First-principles data

orthorhombic SnSi3Ge4 (Pmm2)
functional: DFT (PBEsol)
unit cell volume (8 atoms): 182.6 Å³